r²SCAN predicts that La5Sn3 (space group P63/mcm) has a phonon contribution to the Helmholtz free energy (T = 50 K) of 14 meV per atom, a phonon contribution to the Helmholtz free energy (T = 100 K) of 5 meV per atom, a phonon contribution to the Helmholtz free energy (T = 200 K) of -28 meV per atom, a phonon contribution to the Helmholtz free energy (T = 298 K) of -73 meV per atom, a phonon contribution to the Helmholtz free energy (T = 600 K) of -256 meV per atom and a phonon contribution to the Helmholtz free energy (T = 1000 K) of -559 meV per atom.
r²SCAN gives BaLaCuS3 (space group Pnma) a phonon contribution to the Helmholtz free energy (T = 50 K) of 29 meV per atom, a phonon contribution to the Helmholtz free energy (T = 100 K) of 25 meV per atom, a phonon contribution to the Helmholtz free energy (T = 200 K) of 4 meV per atom, a phonon contribution to the Helmholtz free energy (T = 298 K) of -27 meV per atom, a phonon contribution to the Helmholtz free energy (T = 600 K) of -166 meV per atom and a phonon contribution to the Helmholtz free energy (T = 1000 K) of -411 meV per atom.
r²SCAN predicts that CaSiP2 (space group P41212, No. 92) has a phonon contribution to the Helmholtz free energy (T = 50 K) of 48 meV per atom, a phonon contribution to the Helmholtz free energy (T = 100 K) of 46 meV per atom, a phonon contribution to the Helmholtz free energy (T = 200 K) of 33 meV per atom, a phonon contribution to the Helmholtz free energy (T = 298 K) of 12 meV per atom, a phonon contribution to the Helmholtz free energy (T = 600 K) of -94 meV per atom and a phonon contribution to the Helmholtz free energy (T = 1000 K) of -292 meV per atom.
r²SCAN predicts that LaPtSbO6 (space group P312, No. 149) has a phonon contribution to the Helmholtz free energy (T = 50 K) of 68 meV per atom, a phonon contribution to the Helmholtz free energy (T = 100 K) of 66 meV per atom, a phonon contribution to the Helmholtz free energy (T = 200 K) of 57 meV per atom, a phonon contribution to the Helmholtz free energy (T = 298 K) of 40 meV per atom, a phonon contribution to the Helmholtz free energy (T = 600 K) of -47 meV per atom and a phonon contribution to the Helmholtz free energy (T = 1000 K) of -217 meV per atom.
r²SCAN+rVV10 gives TcH3C2O2Cl2 (space group P-1) a phonon contribution to the Helmholtz free energy (T = 50 K) of 153 meV per atom, a phonon contribution to the Helmholtz free energy (T = 100 K) of 151 meV per atom, a phonon contribution to the Helmholtz free energy (T = 200 K) of 142 meV per atom, a phonon contribution to the Helmholtz free energy (T = 298 K) of 127 meV per atom, a phonon contribution to the Helmholtz free energy (T = 600 K) of 55 meV per atom and a phonon contribution to the Helmholtz free energy (T = 1000 K) of -85 meV per atom.
r²SCAN+rVV10 gives CsYZnSe3 (space group Cmcm, No. 63) a phonon contribution to the Helmholtz free energy (T = 50 K) of 22 meV per atom, a phonon contribution to the Helmholtz free energy (T = 100 K) of 16 meV per atom, a phonon contribution to the Helmholtz free energy (T = 200 K) of -10 meV per atom, a phonon contribution to the Helmholtz free energy (T = 298 K) of -47 meV per atom, a phonon contribution to the Helmholtz free energy (T = 600 K) of -206 meV per atom and a phonon contribution to the Helmholtz free energy (T = 1000 K) of -476 meV per atom.
r²SCAN predicts that Y3RuO6 (space group R-3, No. 148) has a phonon contribution to the Helmholtz free energy (T = 50 K) of 61 meV per atom, a phonon contribution to the Helmholtz free energy (T = 100 K) of 60 meV per atom, a phonon contribution to the Helmholtz free energy (T = 200 K) of 52 meV per atom, a phonon contribution to the Helmholtz free energy (T = 298 K) of 35 meV per atom, a phonon contribution to the Helmholtz free energy (T = 600 K) of -52 meV per atom and a phonon contribution to the Helmholtz free energy (T = 1000 K) of -224 meV per atom.
r²SCAN+rVV10 predicts that 3R-zirconium(II) chloride (space group R3m, No. 160) has a phonon contribution to the Helmholtz free energy (T = 50 K) of 40 meV per atom, a phonon contribution to the Helmholtz free energy (T = 100 K) of 38 meV per atom, a phonon contribution to the Helmholtz free energy (T = 200 K) of 25 meV per atom, a phonon contribution to the Helmholtz free energy (T = 298 K) of 2 meV per atom, a phonon contribution to the Helmholtz free energy (T = 600 K) of -111 meV per atom and a phonon contribution to the Helmholtz free energy (T = 1000 K) of -319 meV per atom.
r²SCAN gives SrHf4(PO4)6 (space group R-3, No. 148) a phonon contribution to the Helmholtz free energy (T = 50 K) of 90 meV per atom, a phonon contribution to the Helmholtz free energy (T = 100 K) of 88 meV per atom, a phonon contribution to the Helmholtz free energy (T = 200 K) of 79 meV per atom, a phonon contribution to the Helmholtz free energy (T = 298 K) of 63 meV per atom, a phonon contribution to the Helmholtz free energy (T = 600 K) of -16 meV per atom and a phonon contribution to the Helmholtz free energy (T = 1000 K) of -173 meV per atom.
r²SCAN+U gives FeRuO4 (space group P21/c) a phonon contribution to the Helmholtz free energy (T = 50 K) of 71 meV per atom, a phonon contribution to the Helmholtz free energy (T = 100 K) of 70 meV per atom, a phonon contribution to the Helmholtz free energy (T = 200 K) of 63 meV per atom, a phonon contribution to the Helmholtz free energy (T = 298 K) of 49 meV per atom, a phonon contribution to the Helmholtz free energy (T = 600 K) of -29 meV per atom and a phonon contribution to the Helmholtz free energy (T = 1000 K) of -187 meV per atom.
r²SCAN+U gives FeAs3O9 (space group Cc) a phonon contribution to the Helmholtz free energy (T = 50 K) of 77 meV per atom, a phonon contribution to the Helmholtz free energy (T = 100 K) of 75 meV per atom, a phonon contribution to the Helmholtz free energy (T = 200 K) of 66 meV per atom, a phonon contribution to the Helmholtz free energy (T = 298 K) of 49 meV per atom, a phonon contribution to the Helmholtz free energy (T = 600 K) of -35 meV per atom and a phonon contribution to the Helmholtz free energy (T = 1000 K) of -200 meV per atom.
r²SCAN+rVV10 predicts that Ag2HgSI2 (space group Cmc21, No. 36) has a phonon contribution to the Helmholtz free energy (T = 50 K) of 16 meV per atom, a phonon contribution to the Helmholtz free energy (T = 100 K) of 5 meV per atom, a phonon contribution to the Helmholtz free energy (T = 200 K) of -32 meV per atom, a phonon contribution to the Helmholtz free energy (T = 298 K) of -80 meV per atom, a phonon contribution to the Helmholtz free energy (T = 600 K) of -271 meV per atom and a phonon contribution to the Helmholtz free energy (T = 1000 K) of -584 meV per atom.
r²SCAN+rVV10 gives SnS2 (space group R-3m) a phonon contribution to the Helmholtz free energy (T = 50 K) of 39 meV per atom, a phonon contribution to the Helmholtz free energy (T = 100 K) of 36 meV per atom, a phonon contribution to the Helmholtz free energy (T = 200 K) of 21 meV per atom, a phonon contribution to the Helmholtz free energy (T = 298 K) of -5 meV per atom, a phonon contribution to the Helmholtz free energy (T = 600 K) of -124 meV per atom and a phonon contribution to the Helmholtz free energy (T = 1000 K) of -341 meV per atom.
r²SCAN+rVV10 gives ordered Ba3Sb0.5P1.5 (space group P21/m, No. 11) a phonon contribution to the Helmholtz free energy (T = 50 K) of 19 meV per atom, a phonon contribution to the Helmholtz free energy (T = 100 K) of 11 meV per atom, a phonon contribution to the Helmholtz free energy (T = 200 K) of -19 meV per atom, a phonon contribution to the Helmholtz free energy (T = 298 K) of -60 meV per atom, a phonon contribution to the Helmholtz free energy (T = 600 K) of -231 meV per atom and a phonon contribution to the Helmholtz free energy (T = 1000 K) of -518 meV per atom.
r²SCAN+rVV10 predicts that Te2Se (space group R3m, No. 160) has a phonon contribution to the Helmholtz free energy (T = 50 K) of 17 meV per atom, a phonon contribution to the Helmholtz free energy (T = 100 K) of 8 meV per atom, a phonon contribution to the Helmholtz free energy (T = 200 K) of -23 meV per atom, a phonon contribution to the Helmholtz free energy (T = 298 K) of -65 meV per atom, a phonon contribution to the Helmholtz free energy (T = 600 K) of -241 meV per atom and a phonon contribution to the Helmholtz free energy (T = 1000 K) of -535 meV per atom.
r²SCAN gives InBS2 (space group R-3m) a phonon contribution to the Helmholtz free energy (T = 50 K) of 54 meV per atom, a phonon contribution to the Helmholtz free energy (T = 100 K) of 49 meV per atom, a phonon contribution to the Helmholtz free energy (T = 200 K) of 31 meV per atom, a phonon contribution to the Helmholtz free energy (T = 298 K) of 5 meV per atom, a phonon contribution to the Helmholtz free energy (T = 600 K) of -114 meV per atom and a phonon contribution to the Helmholtz free energy (T = 1000 K) of -328 meV per atom.
r²SCAN gives TaAs2 (tantalum diarsenide) (space group C2/m, No. 12) a phonon contribution to the Helmholtz free energy (T = 50 K) of 33 meV per atom, a phonon contribution to the Helmholtz free energy (T = 100 K) of 31 meV per atom, a phonon contribution to the Helmholtz free energy (T = 200 K) of 15 meV per atom, a phonon contribution to the Helmholtz free energy (T = 298 K) of -12 meV per atom, a phonon contribution to the Helmholtz free energy (T = 600 K) of -136 meV per atom and a phonon contribution to the Helmholtz free energy (T = 1000 K) of -361 meV per atom.
r²SCAN+rVV10 predicts that Rb2PtAs2 (space group Cmcm, No. 63) has a phonon contribution to the Helmholtz free energy (T = 50 K) of 18 meV per atom, a phonon contribution to the Helmholtz free energy (T = 100 K) of 9 meV per atom, a phonon contribution to the Helmholtz free energy (T = 200 K) of -22 meV per atom, a phonon contribution to the Helmholtz free energy (T = 298 K) of -66 meV per atom, a phonon contribution to the Helmholtz free energy (T = 600 K) of -243 meV per atom and a phonon contribution to the Helmholtz free energy (T = 1000 K) of -537 meV per atom.
r²SCAN predicts that TmCuB5O10 (space group Ibam) has a phonon contribution to the Helmholtz free energy (T = 50 K) of 113 meV per atom, a phonon contribution to the Helmholtz free energy (T = 100 K) of 112 meV per atom, a phonon contribution to the Helmholtz free energy (T = 200 K) of 106 meV per atom, a phonon contribution to the Helmholtz free energy (T = 298 K) of 95 meV per atom, a phonon contribution to the Helmholtz free energy (T = 600 K) of 33 meV per atom and a phonon contribution to the Helmholtz free energy (T = 1000 K) of -97 meV per atom.
r²SCAN+rVV10 gives Rb6AlSb3 (space group P21/m) a phonon contribution to the Helmholtz free energy (T = 50 K) of 14 meV per atom, a phonon contribution to the Helmholtz free energy (T = 100 K) of 4 meV per atom, a phonon contribution to the Helmholtz free energy (T = 200 K) of -33 meV per atom, a phonon contribution to the Helmholtz free energy (T = 298 K) of -80 meV per atom, a phonon contribution to the Helmholtz free energy (T = 600 K) of -271 meV per atom and a phonon contribution to the Helmholtz free energy (T = 1000 K) of -585 meV per atom.
r²SCAN+U predicts that NiAs2O6 (space group P-31m, No. 162) has a phonon contribution to the Helmholtz free energy (T = 50 K) of 84 meV per atom, a phonon contribution to the Helmholtz free energy (T = 100 K) of 83 meV per atom, a phonon contribution to the Helmholtz free energy (T = 200 K) of 77 meV per atom, a phonon contribution to the Helmholtz free energy (T = 298 K) of 66 meV per atom, a phonon contribution to the Helmholtz free energy (T = 600 K) of -1 meV per atom and a phonon contribution to the Helmholtz free energy (T = 1000 K) of -143 meV per atom.
r²SCAN predicts that gamma-eucryptite (LiAlSiO4) (space group Pc) has a phonon contribution to the Helmholtz free energy (T = 50 K) of 94 meV per atom, a phonon contribution to the Helmholtz free energy (T = 100 K) of 93 meV per atom, a phonon contribution to the Helmholtz free energy (T = 200 K) of 88 meV per atom, a phonon contribution to the Helmholtz free energy (T = 298 K) of 77 meV per atom, a phonon contribution to the Helmholtz free energy (T = 600 K) of 13 meV per atom and a phonon contribution to the Helmholtz free energy (T = 1000 K) of -124 meV per atom.
r²SCAN+rVV10 predicts that α-gallium germanium telluride has a phonon contribution to the Helmholtz free energy (T = 50 K) of 28 meV per atom, a phonon contribution to the Helmholtz free energy (T = 100 K) of 22 meV per atom, a phonon contribution to the Helmholtz free energy (T = 200 K) of -1 meV per atom, a phonon contribution to the Helmholtz free energy (T = 298 K) of -35 meV per atom, a phonon contribution to the Helmholtz free energy (T = 600 K) of -181 meV per atom and a phonon contribution to the Helmholtz free energy (T = 1000 K) of -436 meV per atom.
r²SCAN predicts that C16 Zr2Ni (space group I4/mcm, No. 140) has a phonon contribution to the Helmholtz free energy (T = 50 K) of 26 meV per atom, a phonon contribution to the Helmholtz free energy (T = 100 K) of 22 meV per atom, a phonon contribution to the Helmholtz free energy (T = 200 K) of 1 meV per atom, a phonon contribution to the Helmholtz free energy (T = 298 K) of -31 meV per atom, a phonon contribution to the Helmholtz free energy (T = 600 K) of -174 meV per atom and a phonon contribution to the Helmholtz free energy (T = 1000 K) of -422 meV per atom.
r²SCAN predicts that Ca2PtN2 (space group I4/mmm, No. 139) has a phonon contribution to the Helmholtz free energy (T = 50 K) of 52 meV per atom, a phonon contribution to the Helmholtz free energy (T = 100 K) of 50 meV per atom, a phonon contribution to the Helmholtz free energy (T = 200 K) of 37 meV per atom, a phonon contribution to the Helmholtz free energy (T = 298 K) of 15 meV per atom, a phonon contribution to the Helmholtz free energy (T = 600 K) of -90 meV per atom and a phonon contribution to the Helmholtz free energy (T = 1000 K) of -287 meV per atom.
r²SCAN predicts that SrZn2Ti2O7 (space group Imm2, No. 44) has a phonon contribution to the Helmholtz free energy (T = 50 K) of 64 meV per atom, a phonon contribution to the Helmholtz free energy (T = 100 K) of 62 meV per atom, a phonon contribution to the Helmholtz free energy (T = 200 K) of 53 meV per atom, a phonon contribution to the Helmholtz free energy (T = 298 K) of 35 meV per atom, a phonon contribution to the Helmholtz free energy (T = 600 K) of -54 meV per atom and a phonon contribution to the Helmholtz free energy (T = 1000 K) of -228 meV per atom.
r²SCAN gives ordered Ge0.4375Si0.5625 (space group Pm, No. 6) a phonon contribution to the Helmholtz free energy (T = 50 K) of 50 meV per atom, a phonon contribution to the Helmholtz free energy (T = 100 K) of 48 meV per atom, a phonon contribution to the Helmholtz free energy (T = 200 K) of 36 meV per atom, a phonon contribution to the Helmholtz free energy (T = 298 K) of 16 meV per atom, a phonon contribution to the Helmholtz free energy (T = 600 K) of -87 meV per atom and a phonon contribution to the Helmholtz free energy (T = 1000 K) of -280 meV per atom.
r²SCAN gives Na2BaTiO4 (space group I-42m, No. 121) a phonon contribution to the Helmholtz free energy (T = 50 K) of 56 meV per atom, a phonon contribution to the Helmholtz free energy (T = 100 K) of 54 meV per atom, a phonon contribution to the Helmholtz free energy (T = 200 K) of 41 meV per atom, a phonon contribution to the Helmholtz free energy (T = 298 K) of 19 meV per atom, a phonon contribution to the Helmholtz free energy (T = 600 K) of -84 meV per atom and a phonon contribution to the Helmholtz free energy (T = 1000 K) of -277 meV per atom.
r²SCAN+rVV10 gives Fe(C3H6O)2(SCN)2 (space group P-1, No. 2) a phonon contribution to the Helmholtz free energy (T = 50 K) of 194 meV per atom, a phonon contribution to the Helmholtz free energy (T = 100 K) of 192 meV per atom, a phonon contribution to the Helmholtz free energy (T = 200 K) of 184 meV per atom, a phonon contribution to the Helmholtz free energy (T = 298 K) of 171 meV per atom, a phonon contribution to the Helmholtz free energy (T = 600 K) of 108 meV per atom and a phonon contribution to the Helmholtz free energy (T = 1000 K) of -13 meV per atom.
r²SCAN+rVV10 predicts that Ba2Ca2BiAsO (space group I4mm, No. 107) has a phonon contribution to the Helmholtz free energy (T = 50 K) of 26 meV per atom, a phonon contribution to the Helmholtz free energy (T = 100 K) of 20 meV per atom, a phonon contribution to the Helmholtz free energy (T = 200 K) of -4 meV per atom, a phonon contribution to the Helmholtz free energy (T = 298 K) of -39 meV per atom, a phonon contribution to the Helmholtz free energy (T = 600 K) of -189 meV per atom and a phonon contribution to the Helmholtz free energy (T = 1000 K) of -448 meV per atom.
r²SCAN gives Sr3SeO6 (space group P21/c) a phonon contribution to the Helmholtz free energy (T = 50 K) of 60 meV per atom, a phonon contribution to the Helmholtz free energy (T = 100 K) of 58 meV per atom, a phonon contribution to the Helmholtz free energy (T = 200 K) of 46 meV per atom, a phonon contribution to the Helmholtz free energy (T = 298 K) of 27 meV per atom, a phonon contribution to the Helmholtz free energy (T = 600 K) of -70 meV per atom and a phonon contribution to the Helmholtz free energy (T = 1000 K) of -254 meV per atom.
r²SCAN gives βII-trilithium vanadate a phonon contribution to the Helmholtz free energy (T = 50 K) of 80 meV per atom, a phonon contribution to the Helmholtz free energy (T = 100 K) of 79 meV per atom, a phonon contribution to the Helmholtz free energy (T = 200 K) of 73 meV per atom, a phonon contribution to the Helmholtz free energy (T = 298 K) of 61 meV per atom, a phonon contribution to the Helmholtz free energy (T = 600 K) of -10 meV per atom and a phonon contribution to the Helmholtz free energy (T = 1000 K) of -158 meV per atom.